Task: estimate the r²SCAN result for TiInCuSe3 (space group Cmcm).
Answer: occupied Ti 3d band center relative to the Fermi level -2.93 eV, number of 4p electrons per selenium atom in filled states 4.6 and occupied Se 4p band center relative to the Fermi level -3.61 eV

Q: What does r²SCAN give for GaScYN3 (space group P3m1) (ε_[1-100] = +0.5%, uniaxial)?
A: The lattice constant a is 3.258 Å, the c-axis length is 7.749 Å, the mass per unit volume is 5.749 g/cm³, the average nearest-neighbor distance is 2.246 Å, the shortest center-to-vertex distance in the N coordination polyhedron is 2.192 Å and the longest N–neighbour distance in the first coordination sphere is 2.367 Å.

Task: estimate the r²SCAN+rVV10 result for the GaO2H (100)/FeSi (100) interface.
Answer: work per unit area to separate the interface into two free surfaces 1.01 J m-2, shortest interatomic distance across the interface 1.95 Å and potential step due to the interface dipole -0.34 eV

Q: What does r²SCAN+rVV10 give for K2TlInI4 (space group P2/m)?
A: The Bader partial charge averaged over K sites is 0.82 e, the Bader partial charge averaged over Tl sites is 0.60 e, the Bader partial charge averaged over In sites is 0.64 e and the Bader partial charge averaged over I sites is -0.72 e.

Q: What does r²SCAN+rVV10 give for PtSeO3 (space group P21/m)?
A: The in-plane m_e* is 1.5 mₑ, the electron effective mass m_n* (density of states) is 5.0 mₑ, the N_C (300 K) is 2.8e+20 cm^-3, the energy separation to the next conduction band is 0.00 eV, the m_h* is 2.2 mₑ and the hole effective mass parallel to the layers is 1.9 mₑ.

Q: What does MACE-MPA-0 (machine-learned potential) give for Ni3Co (space group R-3m) (biaxial ε_∥ = +1.6%, (0001) plane)?
A: The lowest optical phonon frequency at Γ (imaginary shown as negative) is 106.7 cm^-1.

Task: estimate the r²SCAN+rVV10 with HSE06 band edges result for the rhombohedral BaTiO3 (11-20)/InGaAs2 (100) [zincblende (110)] interface.
Answer: hole barrier from BaTiO3 into InGaAs2 -3.90 eV and electron barrier from InGaAs2 into BaTiO3 -0.79 eV

Q: What does r²SCAN give for Sn4Zn3IrSr2 (space group P-4m2)?
A: The number of 5d electrons per iridium atom in filled states is 8.4, the occupied Ir 5d band center relative to the Fermi level is -2.19 eV, the number of 3d electrons per zinc atom in filled states is 10, the occupied Zn 3d band center relative to the Fermi level is -7.82 eV, the number of 5s electrons per tin atom in filled states is 1.6 and the occupied Sn 5s band center relative to the Fermi level is -7.64 eV.

Q: What does r²SCAN+U give for WV2CsO8 (space group P-3m1)?
A: The Im ε_inter at ħω = 0.5 eV is 12, the Im ε_inter at ħω = 0.75 eV is 1.9, the Im ε_inter at ħω = 1 eV is 0.99, the Im ε_inter at ħω = 1.25 eV is 2.3, the Im ε_inter at ħω = 1.5 eV is 2.8 and the Im ε_inter at ħω = 2 eV is 0.85.

Q: What does r²SCAN give for Sn2AgPdBa (space group P4/nmm)?
A: The B_0 is 66 GPa.

Q: What does r²SCAN give for Al8CuY2 (space group P4/mmm)?
A: The mean Y Bader volume is 15.5 Å^3, the mean Cu Bader volume is 24.8 Å^3 and the mean Al Bader volume is 18.1 Å^3.

Q: What does r²SCAN give for FeMoNbTa (space group F-43m)?
A: The abs. cross section per particle volume (small sphere in water, 400–700 nm) is 8.8 μm²/μm³ and the abs. cross section per particle volume (small sphere in water, 700–1350 nm) is 2.9 μm²/μm³.

Task: estimate the DD-RSH-CAM result for Ba_Sc in Sc2BaTe4 (space group Pnma) (Wyckoff position 4c at (0.06, 0.25, 0.39)).
Answer: acceptor level (1-/0) above E_v 0.02 eV and acceptor level (1-/0) below E_c 1.14 eV

Q: What does r²SCAN give for Y6Ca2BaO12 (space group P-6) (T = 300 K)?
A: The median group velocity v_g of the heat carriers in the most thermally resistive direction is 2.5 km s⁻¹ and the median τ of heat-carrying phonons along the direction of lowest κ is 13 ps.

Task: estimate the r²SCAN + spin-orbit coupling result for positive charge carriers (holes) in BeCdS2 (space group Pmc2_1).
Answer: (S²σ/τ)_max at T = 600 K subject to abs(S) ≥ 100 μV/K 17 ×10¹⁰ W/(m K² s)

Task: estimate the PET-OMat-S (machine-learned potential) result for Ga5PtZr3 (space group P-62m) (remark: without LO-TO splitting).
Answer: maximum zone-center phonon frequency (no LO-TO splitting) 224 cm^-1

Q: What does r²SCAN give for Ga2PtSr (space group Cmcm)?
A: The unscreened Drude ħω_p is 4.46 eV, the minimum Drude plasma frequency over polarization directions is 3.65 eV, the lowest plasmon energy ħω_pl is 12.71 eV, the −ε′/ε″ (633 nm) is 0.45, the solar absorptivity of the opaque material is 41 % and the light transmittance τ_v of a 10 nm layer is 36 %.

Task: estimate the r²SCAN result for ErPtSb (space group F-43m).
Answer: average on-site harmonic force constant for erbium 158 N/m, average on-site harmonic force constant for platinum 116 N/m and average on-site harmonic force constant for antimony 140 N/m

Task: estimate the HSE06 + spin-orbit coupling result for holes in Zn2SiO4 (space group I-42m).
Answer: S (600 K, doping 1e+18 cm⁻³) 737 μV/K, S (600 K, doping 1e+19 cm⁻³) 539 μV/K, S (600 K, doping 1e+20 cm⁻³) 343 μV/K and S (600 K, doping 1e+21 cm⁻³) 166 μV/K

Q: What does r²SCAN+rVV10 give for SnBa3O (space group Imma) (remark: has imaginary modes; may be too low, without LO-TO splitting)?
A: The maximum phonon frequency is 304 cm^-1.

Q: What does r²SCAN give for AlGd3O (space group Pm-3m)?
A: The mean Gd Bader volume is 20.7 Å^3, the mean Al Bader volume is 35.6 Å^3 and the mean O Bader volume is 11.6 Å^3.

Task: estimate the r²SCAN result for AlCu5Zr2 (space group Pbam).
Answer: hyperbolic window width 0.00 eV and absorptive part ε_2 of the interband dielectric function averaged from 800 to 2500 nm 35

Q: What does HSE06 give for Sc on Hf's site next to Y on Hf's site in monoclinic HfO2 (space group P21/c) (remark: the host may rearrange around Sc_Hf–Y_Hf(+1))?
A: The donor level (0/1+) above E_v is 0.39 eV and the donor level (0/1+) below E_c is 5.30 eV.

Q: What does HSE06 give for S_Ga in Ga40O60 glass (at.%) (avg. over sites) (remark: this method failed its lab check; a learned potential made the glass)?
A: The Anderson effective correlation energy U for the +2 charge state is -2.60 eV and the Anderson effective correlation energy U for the +1 charge state is 2.67 eV.